Simulation summary

* LaIrPtAl2 (P4/nmm), (001) surface, ending in La over Al and, on the other side, ending in Pt over 2 Al: r²SCAN mean surface excess energy per unit area 1.54 J m⁻², mean direction-averaged surface stress (tensile positive) 0.9 N/m
* RbGd<sub>2</sub>CuSe<sub>4</sub> (001) (Cmcm), terminated by Se over Gd and, on the other side, terminated by RbCuSe over Se: r2SCAN+rVV10 mean surface excess energy per unit area 0.58 J m⁻², mean direction-averaged surface stress (tensile positive) 0.2 N/m
* germanium nitride (Ge<sub>3</sub>N<sub>4</sub>) (P31c), (11-20) face, terminated by Ge over 2 N and, on the other side, terminated by GeN<sub>2</sub> over N: r²SCAN mean surface excess energy per unit area 2.41 J m⁻², mean direction-averaged surface stress (tensile positive) 0.9 N/m
* Nb3S5 (P1), (1-13) surface, ending in S (out of 5 S) over 5 Nb and, on the other side, ending in 4 S (out of 5 S) over NbS5: r²SCAN mean surface excess energy per unit area 1.02 J m⁻², mean direction-averaged surface stress (tensile positive) 1.0 N/m